Computed values

compound, space group, system, method, remark, result
rhombohedral Zn9Ti2Sc, R-3m, -, r2SCAN, -, size of the Ti NMR quadrupolar coupling C_Q 3.98 MHz; highest nuclear quadrupole resonance frequency of titanium 0.853 MHz
monoclinic WCaBO5, C2/c, -, r2SCAN+U, has imaginary modes; without LO-TO splitting, highest-frequency Γ mode without LO–TO splitting 969 cm-1
monoclinic BiAgCsBr6, C2, -, r2SCAN+rVV10, -, electron effective mass m_e* along the b direction 6.5 m0; m_e*[100] 27 m0
orthorhombic CoY2As, Amm2, -, r2SCAN, -, As 4p PDOS per atom integrated over occupied states 4.0; normalized first moment of the occupied As 4p projected density of states about E_F -3.51 eV
trigonal Ti4Ge2CN, P-3m1, -, r2SCAN, -, elastic constant C11 296 GPa; elastic constant C12 109 GPa; elastic constant C13 110 GPa; elastic constant C33 332 GPa; elastic constant C44 134 GPa; elastic constant C14 0.3 GPa
rhombohedral ordered InP0.25Sb0.75, R3m, "neutral Sb interstitial, 32-atom host supercell", r2SCAN, doubtful: a label or description may not fit the structure that was computed, density of electronic states g(E) within roughly 0.4 eV on either side of the Fermi level 0.111 states/eV per atom
rhombohedral Te4O9, R-3, "neutral missing Te atom, Wyckoff site 18f, x = 0.02, y = 0.28, z = 0.58, Te-rich chemical potential", r2SCAN+rVV10, -, defect formation enthalpy ΔH_f 6.27 eV
tetragonal Pd4ScCa3, P4/mmm, -, r2SCAN, -, elastic constant C11 100 GPa; elastic constant C12 60.0 GPa; elastic constant C13 50.6 GPa; elastic constant C33 104 GPa; elastic constant C44 28.0 GPa; elastic constant C66 29.9 GPa